DFT results

Sc5Al2Sn intermetallic [I4/mcm] | DFT (r2SCAN) | plasma frequency 1.82 eV | Fermi velocity vF (rms) 2.11 ×10⁵ m/s | product of resistivity and mean free path 34.3 ×10⁻¹⁶ Ω m² | smallest intraband plasma frequency 1.67 eV | largest principal plasma frequency 1.89 eV | electrical resistivity times electron mean free path (ρ·λ) for transport along the best axis 30.7 ×10⁻¹⁶ Ω m²
Ba2LaAlTe5 [Cmc21] | r²SCAN+rVV10 | bulk elastic modulus 31 GPa
scandium monosilicide [Pnma] | DFT (r2SCAN) | volume 18.1 Å^3/atom
Y2Au4Ga5 intermetallic [Fmmm] | DFT (r2SCAN) | density of states at the Fermi energy including spin-orbit interaction 0.31 per eV per atom
copper zinc silicon selenide [Pmn21], mobile electrons | HSE06+SOC | thermopower at 600 K for a doping level of 1e+18 cm⁻³ -353 μV K⁻¹ | thermopower at 600 K for a doping level of 1e+19 cm⁻³ -171 μV K⁻¹ | thermopower at 600 K for a doping level of 1e+20 cm⁻³ -78 μV K⁻¹
SbI3/MoSi2N4 bilayer | HSE06 with r²SCAN's spin-orbit shift | theoretical bandgap of the bottom layer 2.396 eV | theoretical bandgap of the top layer 2.416 eV
σ-Ni2P2O7 [P21/c], at 300 K | r²SCAN+U | 3rd-order/2nd-order force ratio in percent for thermal displacements with classical statistics 13 | four-phonon percentage of the total scattering rate of heat-carrying phonons 18 | percentage contribution of tunneling to thermal conductivity 12
La3Si3Cl2 [C2/m] | HSE06+SOC | intrinsic σ/τ at 300 K 86 ×10¹⁸ per Ω m s | intrinsic σ/τ at 600 K 86 ×10¹⁸ per Ω m s | intrinsic σ/τ at 900 K 85 ×10¹⁸ per Ω m s
cobalt monoselenide [P63/mmc] | DFT (PBEsol) (remark: doubtful: two programs disagree under PBEsol) | c-axis coefficient of thermal expansion (CTE) at 300 K 6.980 ppm/°C
barium palladium gallium antimonide (Ba2Pd6GaSb) [R-3m] | DFT (r2SCAN) | minimum palladium–gallium bond distance d_min 2.50 angstrom | minimum palladium–antimony bond distance d_min 2.57 angstrom | minimum barium–palladium bond distance d_min 3.25 angstrom
CuGe2As3 [Cc] | DFT (r2SCAN) | density of states at the Fermi energy 0.028 per eV per atom
manganese rhodium selenide (MnRh2Se4) [Fd-3m], at 300 K | DFT (r2SCAN) | wavenumber below which vibrational modes carry 50% of the heat current 46 cm^-1 | wavenumber below which vibrational modes carry 90% of the heat current 126 cm^-1
Ag2CdZn3Ga2S8 [P1], Ag vacancy, site 1a at 0 0 0 | r²SCAN with HSE06 band edges (remark: further charges may be stable) | full width at half maximum of the emission band at 300 K for electron capture at charge 0 0.50 eV
CaNiO3 [R-3] | r²SCAN+U | elastic shear modulus 59 GPa | modulus of elasticity 157 GPa
rubidium calcium bromide (Rb2CaBr4) [C2/m], (110) slab, 8.2 Å film | hybrid DFT (HSE06) | surface energy per unit area 0.15 J m-2
HfSeH2 [R3m], -1.5% biaxial strain in the (0001) plane | BLYP | wavenumber of the lowest-lying optical phonon at the Brillouin zone centre (negative if imaginary) 159.6 cm^-1
ordered Ge0.5Si0.5O2 [I-4] | DFT (r2SCAN) | electron Fröhlich parameter αe 1.88 | polaron binding energy E_pol (electron) 157 meV | polaronic electron mass 0.77 m₀ | average LO phonon energy 82 meV
SrSiNb2O8 [C2/m] | HSE12s | electron band mass 1.58 m₀
La6Al2NO [Fm-3m], -3% biaxial strain in the (110) plane | MACE-MPA-0 (machine-learned potential) | volume 24.9 Å^3/atom
chromium titanium oxide (CrTiO3) [C2], double counting: following, bands: r2scan, kelvin: 600, wavelength: 633 | r²SCAN+DMFT at 600 K with no U on the anions (remark: as a metal, which may be false) | energy gap of the paramagnetic state in the DFT+DMFT calculation of optical properties 0.0 eV | reflectivity at 633 nm (DMFT) 18 % | α(633 nm) from DMFT 16.9 per μm | conductivity spectral weight from 0 to 0.5 eV in DMFT, normalised to its band-theory value 52 % | solar absorptance αs of the smooth metallic surface (DMFT) 77 % | visible light transmittance of a 10 nm metal film (DMFT) 72 %
As2Se3(010) [P21/c] deposited on Ba3P4(110) [Fdd2] | r²SCAN+rVV10 with HSE06 band edges | VBO (film − the substrate) -0.387 eV | CBO (film − the substrate) 0.507 eV
alpha-Zn3P2 [P42/nmc], -2% biaxial strain in the (001) plane | hybrid DFT (HSE06) | perpendicular strain ε⊥ along the (001) normal 1.897 %
ordered MnIn0.5Ga0.5 [P4/mmm] | PET-OMat-S (machine-learned potential) | formation enthalpy 0.04 eV atom⁻¹
Ba4Se3Br [I4/mmm] | Boltzmann equation in r²SCAN+rVV10 | wave-like tunneling fraction of the lattice thermal conductivity at 300 K from the Boltzmann transport equation with r2SCAN 2.00 % | r2SCAN BTE mode-averaged phonon linewidth normalized by frequency at 300 K 1.10 %
amorphous HfSiO4, Zr on Si's site, mean over sites | hybrid DFT (HSE06) (remark: this method failed its lab check; a learned potential made the glass) | charge-state transition level (+/0) referenced to the VBM 0.71 eV | charge-state transition level (+/0) under the CBM 5.23 eV
AgHfO(AsO4) [C2/c] | hybrid DFT (HSE06) | theoretical direct gap Eg^dir 3.71 eV | theoretical band gap with SOC 3.67 eV | theoretical smallest direct gap including spin–orbit coupling (SOC) 3.67 eV
CdZnAs4 [F222] | r²SCAN+rVV10 | density 5.76 g/cm3 | decomposition energy (negative if stable) 29 meV per atom | cohesive energy 2.68 eV atom⁻¹
ordered AgInTe1.5Se0.5 [C2] | hybrid DFT (HSE06) | theoretical direct gap Eg^dir 0.94 eV
Sr3Cu4Al2 [C2/m] | DFT (r2SCAN) | average net Bader charge per Sr atom 1.28 e | average net Bader charge per Cu atom -1.19 e | average net Bader charge per Al atom 0.47 e
potassium manganese bromide (K6Mn3Br14) [P3] | r²SCAN+U+rVV10 | Curie point 21 K | mean-field transition temperature TMF 31 K | Weiss temperature θW 18 K | bandwidth of the spin-wave dispersion 9.5 meV | magnon stiffness 21 meV Å² | exchange constant A 0.14 pJ/m
MgHF [Pmn21] | DFT (PBEsol) | hole conductivity effective mass (directional harmonic mean) 1.244 m₀ | 50th-percentile optical transition energy 8.415 eV
amorphous (Al2O3)0.488(MgO)0.272(B2O3)0.112(SiO2)0.128 | r²SCAN+rVV10 (remark: a learned potential made the glass; this method failed its lab check; its conductivities tend to be low) | kAF (T = 300 K) 1.23 W/(m·K) | thermal diffusivity at 300 K 0.529 mm²/s